Computed values

Ni3Cu in Cmmm; r²SCAN; Ni 3d partial density of states at the Fermi level per eV per Ni atom 1.07; Cu 3d partial density of states at the Fermi level per eV per Cu atom 0.29
Mo2CrB2 in P4/mbm; r²SCAN; Mo 4d partial density of states at the Fermi level per eV per Mo atom 0.52; Cr 3d partial density of states at the Fermi level per eV per Cr atom 1.00; B 2p partial density of states at the Fermi level per eV per B atom 0.055
LaAuInGa2 intermetallic in Imm2, no. 44; r²SCAN; Ga 4p partial density of states at the Fermi level per eV per Ga atom 0.19
barium copper bismuth arsenide (BaCuBiAs) in P4/nmm, no. 129; r2SCAN+rVV10; Ba 5d partial density of states at the Fermi level per eV per Ba atom 0.36; Cu 3d partial density of states at the Fermi level per eV per Cu atom 0.27; Bi 6s partial density of states at the Fermi level per eV per Bi atom 0.040; Bi 6p partial density of states at the Fermi level per eV per Bi atom 0.55; As 4s partial density of states at the Fermi level per eV per As atom 0.016; As 4p partial density of states at the Fermi level per eV per As atom 0.71
CaScTiIr2 intermetallic in I-4m2, no. 119; r²SCAN; Ca 3d partial density of states at the Fermi level per eV per Ca atom 0.25; Sc 3d partial density of states at the Fermi level per eV per Sc atom 0.39; Ti 3d partial density of states at the Fermi level per eV per Ti atom 0.92; Ir 5d partial density of states at the Fermi level per eV per Ir atom 0.19
Ba2ScAg3Sb4 in P-4m2; r2SCAN+rVV10; Ba 5d partial density of states at the Fermi level per eV per Ba atom 0.46; Sc 3d partial density of states at the Fermi level per eV per Sc atom 1.86; Ag 4d partial density of states at the Fermi level per eV per Ag atom 0.037; Sb 5s partial density of states at the Fermi level per eV per Sb atom 0.026; Sb 5p partial density of states at the Fermi level per eV per Sb atom 0.21
LaFe2GeSi in I4mm, no. 107; r²SCAN; La 5d partial density of states at the Fermi level per eV per La atom 0.32; La 4f partial density of states at the Fermi level per eV per La atom 0.059; Fe 3d partial density of states at the Fermi level per eV per Fe atom 0.64; Ge 4s partial density of states at the Fermi level per eV per Ge atom 0.016; Ge 4p partial density of states at the Fermi level per eV per Ge atom 0.16; Si 3p partial density of states at the Fermi level per eV per Si atom 0.16
PbFCl-type europium oxide chloride; r²SCAN; Eu 5d partial density of states at the Fermi level per eV per Eu atom 0.019; Eu 4f partial density of states at the Fermi level per eV per Eu atom 0.59; O 2p partial density of states at the Fermi level per eV per O atom 0.096; Cl 3p partial density of states at the Fermi level per eV per Cl atom 0.011
CoNi3Rh2 intermetallic in C2/m, no. 12; r²SCAN; Co 3d partial density of states at the Fermi level per eV per Co atom 1.18; Ni 3d partial density of states at the Fermi level per eV per Ni atom 0.93; Rh 4d partial density of states at the Fermi level per eV per Rh atom 0.83
WNiRhPt3 in Cmcm; r²SCAN; W 5d partial density of states at the Fermi level per eV per W atom 0.65; Ni 3d partial density of states at the Fermi level per eV per Ni atom 1.15; Rh 4d partial density of states at the Fermi level per eV per Rh atom 0.70; Pt 5d partial density of states at the Fermi level per eV per Pt atom 0.49
La2MgFeC in P4/mmm; r²SCAN; La 5d partial density of states at the Fermi level per eV per La atom 1.04; La 4f partial density of states at the Fermi level per eV per La atom 0.095; Fe 3d partial density of states at the Fermi level per eV per Fe atom 0.74; C 2p partial density of states at the Fermi level per eV per C atom 0.16
Sc2MgIr intermetallic in P4/mmm, no. 123; r²SCAN; Sc 3d partial density of states at the Fermi level per eV per Sc atom 0.62; Ir 5d partial density of states at the Fermi level per eV per Ir atom 0.71
rhodium antimonide (Rh2Sb) in Pnma, no. 62; r²SCAN; Rh 4d partial density of states at the Fermi level per eV per Rh atom 0.77; Sb 5s partial density of states at the Fermi level per eV per Sb atom 0.030; Sb 5p partial density of states at the Fermi level per eV per Sb atom 0.21
La5Al5Sn in P-6m2; r²SCAN; La 5d partial density of states at the Fermi level per eV per La atom 1.07; La 4f partial density of states at the Fermi level per eV per La atom 0.10; Al 3p partial density of states at the Fermi level per eV per Al atom 0.29; Sn 5s partial density of states at the Fermi level per eV per Sn atom 0.034; Sn 5p partial density of states at the Fermi level per eV per Sn atom 0.13
PrCu4Al8 intermetallic in I4/mmm, no. 139; r²SCAN; Pr 5d partial density of states at the Fermi level per eV per Pr atom 0.56; Cu 3d partial density of states at the Fermi level per eV per Cu atom 0.062; Al 3p partial density of states at the Fermi level per eV per Al atom 0.17
Ba2SbO2Se2 in I4/mmm, no. 139; r²SCAN; Ba 5d partial density of states at the Fermi level per eV per Ba atom 0.030; Sb 5s partial density of states at the Fermi level per eV per Sb atom 0.26; Sb 5p partial density of states at the Fermi level per eV per Sb atom 0.081; O 2p partial density of states at the Fermi level per eV per O atom 0.081; Se 4p partial density of states at the Fermi level per eV per Se atom 0.24
PdPt2Ag in P4/mmm; r²SCAN; Pd 4d partial density of states at the Fermi level per eV per Pd atom 1.08; Pt 5d partial density of states at the Fermi level per eV per Pt atom 1.09; Ag 4d partial density of states at the Fermi level per eV per Ag atom 0.10
ordered TaW0.5Mo0.5 in Fm-3m, no. 225; r²SCAN; Ta 5d partial density of states at the Fermi level per eV per Ta atom 0.46; W 5d partial density of states at the Fermi level per eV per W atom 0.76; Mo 4d partial density of states at the Fermi level per eV per Mo atom 0.73
hafnium nickel phosphide (HfNiP2) in P4/nmm, no. 129; r²SCAN; Hf 5d partial density of states at the Fermi level per eV per Hf atom 0.21; Ni 3d partial density of states at the Fermi level per eV per Ni atom 0.44; P 3p partial density of states at the Fermi level per eV per P atom 0.20
Sc8Ru2Au in Imm2; r²SCAN; Sc 3d partial density of states at the Fermi level per eV per Sc atom 0.70; Ru 4d partial density of states at the Fermi level per eV per Ru atom 0.20; Au 5d partial density of states at the Fermi level per eV per Au atom 0.053
RhZn5 in P-62m; r²SCAN; Rh 4d partial density of states at the Fermi level per eV per Rh atom 0.56; Zn 3d partial density of states at the Fermi level per eV per Zn atom 0.010
yttrium tin sulfide (Y3SnS6) in Cmc21, no. 36; r²SCAN; Y 4d partial density of states at the Fermi level per eV per Y atom 0.058; Sn 5s partial density of states at the Fermi level per eV per Sn atom 0.34; Sn 5p partial density of states at the Fermi level per eV per Sn atom 0.064; S 3p partial density of states at the Fermi level per eV per S atom 0.095
Ag13Au2 intermetallic in P-1, no. 2; r²SCAN; Ag 4d partial density of states at the Fermi level per eV per Ag atom 0.038; Au 5d partial density of states at the Fermi level per eV per Au atom 0.067
LiCu2Sn in P63/mmc; r²SCAN; Cu 3d partial density of states at the Fermi level per eV per Cu atom 0.082; Sn 5s partial density of states at the Fermi level per eV per Sn atom 0.029; Sn 5p partial density of states at the Fermi level per eV per Sn atom 0.47
Zr3Au2Zn7 intermetallic in R-3m, no. 166; r²SCAN; Zr 4d partial density of states at the Fermi level per eV per Zr atom 1.25; Au 5d partial density of states at the Fermi level per eV per Au atom 0.086; Zn 3d partial density of states at the Fermi level per eV per Zn atom 0.014
Ca2GaBiSb in Pmmn; r2SCAN+rVV10; Ca 3d partial density of states at the Fermi level per eV per Ca atom 0.25; Ga 4s partial density of states at the Fermi level per eV per Ga atom 0.068; Ga 4p partial density of states at the Fermi level per eV per Ga atom 0.41; Bi 6s partial density of states at the Fermi level per eV per Bi atom 0.007; Bi 6p partial density of states at the Fermi level per eV per Bi atom 0.20; Sb 5s partial density of states at the Fermi level per eV per Sb atom 0.015
calcium hafnium tantalum nitride (Ca3Hf2TaN6) in C2/m, no. 12; r²SCAN; Ca 3d partial density of states at the Fermi level per eV per Ca atom 0.14; Hf 5d partial density of states at the Fermi level per eV per Hf atom 0.19; Ta 5d partial density of states at the Fermi level per eV per Ta atom 0.53; N 2p partial density of states at the Fermi level per eV per N atom 0.055
NbIr2Pt in P4/mmm; r²SCAN; Nb 4d partial density of states at the Fermi level per eV per Nb atom 0.33; Ir 5d partial density of states at the Fermi level per eV per Ir atom 0.71; Pt 5d partial density of states at the Fermi level per eV per Pt atom 0.47
ordered AgTe0.5Se0.5 in Cm, no. 8; r2SCAN+rVV10; Ag 4d partial density of states at the Fermi level per eV per Ag atom 0.056; Te 5s partial density of states at the Fermi level per eV per Te atom 0.011; Te 5p partial density of states at the Fermi level per eV per Te atom 0.35; Se 4p partial density of states at the Fermi level per eV per Se atom 0.24
HfIr2Pt intermetallic in P4/mmm, no. 123; r²SCAN; Hf 5d partial density of states at the Fermi level per eV per Hf atom 0.13; Ir 5d partial density of states at the Fermi level per eV per Ir atom 0.52; Pt 5d partial density of states at the Fermi level per eV per Pt atom 0.23
Ba2Bi3 intermetallic in Pnna, no. 52; r2SCAN+rVV10; Ba 5d partial density of states at the Fermi level per eV per Ba atom 0.16; Bi 6s partial density of states at the Fermi level per eV per Bi atom 0.022; Bi 6p partial density of states at the Fermi level per eV per Bi atom 0.33
Ca3CuGa2 intermetallic in Pnma, no. 62; r²SCAN; Ca 3d partial density of states at the Fermi level per eV per Ca atom 0.40; Cu 3d partial density of states at the Fermi level per eV per Cu atom 0.11; Ga 4s partial density of states at the Fermi level per eV per Ga atom 0.018; Ga 4p partial density of states at the Fermi level per eV per Ga atom 0.97